Calculated properties

## MgAu$_{5}$Ag$_{2}$ in C2/m, neutral Ag on the Mg site (AgMg), 32-atom cell, from the pure elements
PET-OMat-S (machine-learned potential) results
ΔE$_{f}$: 1.45 eV

## RhZn2 in Fddd
r2SCAN results
absorption cross section per unit volume of a small sphere in water from 400 to 700 nm: 18 μm²/μm³
absorption cross section per unit volume of a small sphere in water from 700 to 1350 nm: 6.0 μm²/μm³

## SrCo$_{2}$Ga$_{2}$ in Fddd
r2SCAN results
Weiss temperature: -363 K

## Ca$_{2}$Pd$_{4}$Ge$_{3}$ in Cmce
r2SCAN results
imaginary part of the interband dielectric function at 0.5 eV: 73
imaginary part of the interband dielectric function at 0.75 eV: 52
imaginary part of the interband dielectric function at 1 eV: 39
imaginary part of the interband dielectric function at 1.25 eV: 29
imaginary part of the interband dielectric function at 1.5 eV: 19
imaginary part of the interband dielectric function at 2 eV: 13

## chalcopyrite CdSnAs$_{2}$, -0.8% biaxial strain in the (110) plane
PBEsol results
ΔE vs. the undeformed cell: 1.123 meV atom⁻¹
avg. in-plane stress (+ = tension): -0.807 GPa

## Sr$_{2}$N in R-3m, on the lattice of Ba2N
rev-vdW-DF2 results
calculated band gap: 0.00 eV

## CaInSn$_{2}$ in P4/mmm
r2SCAN results
bulk modulus B$_{0}$: 47 GPa

## CaYRh$_{2}$ in P4/mmm
r2SCAN results
calculated band gap: 0.00 eV

## NaLiCdF$_{4}$ in Imma
r2SCAN+SOC results
valence-band spin splitting: 0.00 meV
VB spin-splitting coefficient α: 0.00 eV Å
spin-splitting energy ΔE (CB): 0.00 meV
spin-splitting strength α in the conduction band: 0.00 eV Å

## Nb$_{8}$W$_{2}$Mo in C2/m
r2SCAN results
d$_{NN}$(Nb–W): 2.76 Å
d$_{NN}$(Nb–Mo): 2.77 Å

## MoCrNiIr in Pmmm
r2SCAN results
principal EFG component V$_{zz}$ at the Mo site: 2.52 ×10²¹ V/m²
magnitude of C$_{Q}$(Mo): 1.34 MHz
highest Mo NQR frequency: 0.399 MHz
principal EFG component V$_{zz}$ at the Cr site: -2.40 ×10²¹ V/m²
asymmetry parameter of the electric field gradient at Cr: 0.29

## CsRbAuAs in P2$_{1}$/m
r2SCAN+rVV10 results
principal EFG component V$_{zz}$ at the Cs site: -7.87 ×10²¹ V/m²
asymmetry parameter of the electric field gradient at Cs: 0.63
magnitude of C$_{Q}$(Cs): 0.652 MHz
highest Cs NQR frequency: 0.134 MHz
principal EFG component V$_{zz}$ at the Rb site: -1.79 ×10²¹ V/m²
asymmetry parameter of the electric field gradient at Rb: 0.19

## RbCuMnSe$_{2}$ in I-4m2
HSE06 results
calculated band gap: 2.55 eV

## Cs2ZnBr4 in Pnma
r2SCAN+rVV10 results
mean net atomic charge of Cs from Bader analysis: 0.86 e
mean net atomic charge of Zn from Bader analysis: 1.00 e
mean net atomic charge of Br from Bader analysis: -0.68 e

## NbP$_{2}$ in C2/m, +0.5% biaxial strain in the (001) plane
r2SCAN results
longest P–X distance (X = first-shell neighbor): 2.916 Å
out-of-plane strain normal to (001): -0.326 %

## W$_{2}$AlInS$_{8}$ in C2/m, C2/m order with 100% unlike pairs
HSE06 results
formation energy per atom: -0.55 eV per atom

## CsPbBrF$_{2}$ in Cmcm
r2SCAN results
mean atoms-in-molecules (AIM) basin volume for Cs: 35.6 Å³
mean atoms-in-molecules (AIM) basin volume for Pb: 26.1 Å³
mean atoms-in-molecules (AIM) basin volume for Br: 43.5 Å³
mean atoms-in-molecules (AIM) basin volume for F: 15.7 Å³

## ScInGa$_{2}$ in P4/mmm
r2SCAN results
density of states at the Fermi level: 0.38 per eV per atom

## CdLaLuSiO$_{6}$ in R3, on the lattice of MgLaLuSiO6
r2SCAN results
ε$_{s}$: 16.2

## BaSr$_{2}$Zn$_{3}$ in P4/mmm
r2SCAN results
remark: metallic, and in good metals electrons carry most of the heat
bulk modulus divided by modulus of rigidity: 1.50
longitudinal acoustic velocity: 3.29 km/s
shear sound velocity: 1.96 km/s
average sound velocity: 2.17 km/s
characteristic Debye temperature Θ: 206 K
glass limit of κ$_{lat}$: 0.41 W/(m·K)

## Ba$_{2}$Pt$_{6}$InSi in C2/m
r2SCAN results
(ρλ)_max (worst transport axis): 41.0 ×10⁻¹⁶ Ω m²

## LaSc$_{2}$Co$_{9}$ in R-3m
HSE06 results
calculated band gap: 0.00 eV

## In2AlCrTe6 in C2/c
r2SCAN+rVV10 results
mean atoms-in-molecules (AIM) basin volume for In: 24.3 Å³
mean atoms-in-molecules (AIM) basin volume for Al: 7.5 Å³
mean atoms-in-molecules (AIM) basin volume for Cr: 13.1 Å³
mean atoms-in-molecules (AIM) basin volume for Te: 39.4 Å³

## K3CeP2 in Ibam
r2SCAN+rVV10 results
hull distance: 94 meV atom⁻¹
cohesive energy per atom: 3.09 eV per atom
theoretical density: 2.45 g/cm^3

## amorphous hafnium silicon zirconium oxynitride (Si/(Hf+Si+Zr) = 0.15, Zr/(Hf+Si+Zr) = 0.08, N/(N+O) = 0.22)
r2SCAN+rVV10 results
remark: a learned potential made the glass
mass per unit volume: 8.13 g/cm^3

## GaAlB$_{2}$As$_{4}$ in Amm2
LDA results
longitudinal wave velocity of the polycrystalline aggregate: 6.211 km/s
transverse acoustic velocity v$_{T}$ in polycrystalline form: 3.664 km/s
θ$_{D}$ from elastic constants: 465.1 K

## chalcopyrite AgGaS$_{2}$ in I-42d
BLYP results
formation energy per atom: -0.55 eV per atom
expt.: formation enthalpy -0.7846 eV/atom (298 K, EMF)

## AgGeTaO$_{5}$ in C2/c
r2SCAN results
magnetic moment: 0.00 μ_B/atom

## YB$_{2}$/GaN(0001)
r2SCAN results
areal energy density of the interface: 0.30 J/m2

## TiAg in Pmma
MS2 results
magnetic moment: 0.64 μ_B/atom

## Cs3RbAu2As2 in Pm, on the lattice of Cs3RbAu2Sb2
HSE06 results
calculated band gap: 1.06 eV

## SrAgZn in C2/m
r2SCAN results
imaginary part of the interband dielectric function at 0.5 eV: 85
imaginary part of the interband dielectric function at 0.75 eV: 39
imaginary part of the interband dielectric function at 1 eV: 24
imaginary part of the interband dielectric function at 1.25 eV: 20
imaginary part of the interband dielectric function at 1.5 eV: 19
imaginary part of the interband dielectric function at 2 eV: 16